Simulation summary

| formula | symmetry | theory | zero-frequency electronic refractive index | optical permittivity ε_opt | index of refraction at 589 nm | optical anisotropy Δn in the long-wavelength limit | birefringence (λ = 589 nm) | Abbe value |
|---|---|---|---|---|---|---|---|---|
| K₃PmDy₂Se₆ | C2/m | r²SCAN+rVV10 shifted to the HSE06 gap | 2.29 | 5.22 | 2.43 | 0.131 | 0.181 | 11 |
| Hf₇ZrO₁₆ | P1̄ | r²SCAN shifted to the HSE06 gap | 2.07 | 4.29 | 2.10 | 0.069 | 0.074 | 47 |
| C8H12N2O6 | P21 | r²SCAN+rVV10 shifted to the HSE06 gap | 1.61 | 2.59 | 1.63 | 0.175 | 0.185 | 51 |
| LaHCl₂ | P6₃/mmc | r²SCAN+rVV10 shifted to the HSE06 gap | 1.92 | 3.68 | 1.96 | 0.128 | 0.142 | 31 |